Computed values

Crystal  Space group  Case  Functional  Result
cubic copper(I) chloride (110)/tetragonal Si3Ge(112) [diamond structure (110)]  -  -  r²SCAN+rVV10  work of separation 1.29 J/m²; closest approach of atoms across the junction 2.20 Å
HgCd3Te4  I-42m  Fe on Cd's site, site 2b at 0 0 0.5  r²SCAN+rVV10 with HSE06 band edges  ZPL (e⁻ capture at q = +1) 0.81 eV; Franck–Condon shift for electron capture at charge +1 0.12 eV; luminescence band maximum for radiative capture of an electron by the defect with charge +1 0.69 eV; emission linewidth at 300 K for electron capture by the +1 charge state 0.18 eV
MgPdCuIn  F-43m  -  r2SCAN meta-GGA  unscreened plasma frequency 8.20 eV; Fermi velocity vF (rms) 12.1 ×10⁵ m/s; interconnect figure of merit ρλ 8.90 ×10⁻¹⁶ Ω m²
Sc4Co3Sb4  Pm  -  r2SCAN meta-GGA  nearest-neighbour Co–Sb distance 2.52 Å; nearest-neighbour Sc–Co distance 2.70 Å